DFT results

Formula; Symmetry; Theory; Result; measured
Sc3Bi; I4/mmm; r2SCAN; E_f -0.41 eV atom⁻¹; -
Cs2NaZrI6; C2/m; HSE06; "theoretical lowest direct bandgap 1.25 eV; theoretical band gap with SOC 1.24 eV"; -
NbFeRuIr; Pmmm; r2SCAN; "real part of the dielectric function at 633 nm 13; absorptive part ε2 of the complex permittivity for 633 nm light 37"; -
CuV2S4; Cm; r2SCAN; "maximum local magnetic moment 1.52 Bohr magnetons; magnetic polarization J 0.28 T; abs(P(EF)) 100 %; ferromagnetic stabilization energy relative to the lowest competing magnetic order 22 meV per magnetic atom"; -
AlSi2C2N; P3m1; G0W0 from r²SCAN; "theoretical minimum direct band gap (G0W0+SOC) 4.46 eV; theoretical ΔEg (direct minus fundamental, SOC-corrected G0W0) 1.58 eV"; -
BaIrIn; C2/m; r2SCAN; "Bader partial charge averaged over Ba sites 1.21 e; Bader partial charge averaged over Ir sites -1.04 e; Bader partial charge averaged over In sites -0.18 e"; -
SnMg5Se4Te2; P3m1; HSE06; atomic volume 30.4 A^3/atom; -
monoclinic zirconia; P21/c; PBEsol; E_f -3.52 eV atom⁻¹; formation enthalpy -1080 kJ/mol (monoclinic, 298 K)